Q: What does DFT-PBEsol give for tetragonal SrZnRuO4 (No. 107)?
A: The volume of the unit cell is 174.2 Å³ and the number of formula units Z is 2.

Task: estimate the r²SCAN+D4 result for monoclinic LaIO4 (No. 9).
Answer: volume of the unit cell 1105 Å³, number of formula units Z 12 and volume per atom 15.35 Å³

Task: estimate the DFT-PBEsol result for orthorhombic MgSc2In (No. 47).
Answer: volume of the unit cell 87.95 Å³ and number of formula units Z 1

Q: What does MACE-MPA-0 (machine-learned potential) give for cubic Ta3Pd (No. 223)?
A: The volume of the unit cell is 136.3 Å³, the number of formula units Z is 2 and the volume per atom is 17.04 Å³.